Calculated properties

When SnNiSr₇ [I4/mmm] is calculated with r²SCAN, the volumetric mass density is 3.25 g cm⁻³, the cohesive energy is 2.35 eV per atom and the DOS at EF is 0.61 per eV per atom.
We ran r²SCAN on Mg₃Yb₂CaSi₃ [Amm2] and found that its volumetric mass density is 4.57 g cm⁻³, its E_hull (compound itself excluded from the hull) is 7 meV per atom, its cohesive energy is 3.33 eV per atom and its DOS at EF is 0.09 per eV per atom.
When Ba2Al2ThO7 [C2/c] is calculated with r²SCAN, the volumetric mass density is 5.94 g cm⁻³, the E_hull (compound itself excluded from the hull) is 48 meV per atom and the cohesive energy is 6.51 eV per atom.
We ran r²SCAN on ScMgRbF₆ [F4̄3m] and found that its volumetric mass density is 3.38 g cm⁻³, its E_hull (compound itself excluded from the hull) is 27 meV per atom and its cohesive energy is 5.16 eV per atom.